When CsRbSiTe2S in No. 12 is calculated with r2SCAN+rVV10, the theoretical smallest direct band-gap energy Eg,dir is 2.27 eV and the theoretical energy gap including spin-orbit interaction is 2.15 eV.
We ran r²SCAN on Ce2Zn5Sn in Cmcm and found that its energy above hull (E_hull) is 0.0 meV atom⁻¹, its cohesion energy is 2.80 eV per atom, its crystal density is 7.21 g/cm3 and its ΔEf with SOC is -0.472 eV per atom.
When Ir2In2Ga in No. 72 is calculated with r²SCAN, the mean Bader charge on iridium atoms is -1.00 e, the mean Bader charge on indium atoms is 0.70 e and the mean Bader charge on gallium atoms is 0.61 e.
When Sr6Au2In in Immm is calculated with r²SCAN, the N(EF) including spin-orbit coupling is 0.77 per eV per atom.
When Lu3As2Se in No. 71 is calculated with r2SCAN, from the Fermi surface, the directionally averaged Drude plasma energy is 4.45 eV.
When Rb2SiAs2 in Ibam is calculated with Boltzmann equation in r2SCAN+rVV10, the wave-like tunneling fraction of the lattice thermal conductivity at 300 K from r2SCAN with van der Waals corrections is 6.96 %, the lattice thermal conductivity anisotropy ratio κ_max/κ_min at 300 K (BTE, r2SCAN) is 3.24, the lattice contribution to the thermal conductivity along the least conducting axis at 300 K, calculated by solving the BTE with the r²SCAN functional is 0.80 W/(m K), the mean relative phonon linewidth at 300 K (dispersion-corrected r2SCAN) is 2.6 % and the r2SCAN BTE lattice thermal conductivity at 300 K, averaged over x, y and z is 1.46 W/(m K).
We ran r²SCAN on Y2TiNbSi2 in No. 115 and found that its enthalpy of formation is -0.72 eV per atom.
We ran r²SCAN on Mg4Ni2Sn5 in P2/m and found that its theoretical energy gap is 0.00 eV.
We ran r2SCAN+rVV10 on Bi2NiSiS6 in No. 2 and found that its crystal density is 5.46 g/cm3, its energy relative to the most stable decomposition products is 86 meV atom⁻¹ and its cohesion energy is 3.80 eV per atom.
We ran HSE on a free-standing 2D crystal of Hf2SSe3 and found that its conduction band minimum below the vacuum level is 4.83 eV.
When MnO in Cmc21 is calculated with AM05, the net magnetic moment μ is 0.00 μ_B/atom.
When Tl2GeCl2F4 in No. 12 is calculated with r2SCAN+rVV10, the Tl 6s orbital occupancy per atom is 1.9, the mean energy of the filled thallium 6s states measured from the valence band edge is -2.50 eV, the Tl 6p orbital occupancy per atom is 0.5, the mean energy of the filled thallium 6p states measured from the valence band edge is -2.95 eV, the Ge 4s orbital occupancy per atom is 0.7 and the mean energy of the filled germanium 4s states measured from the valence band edge is -8.18 eV.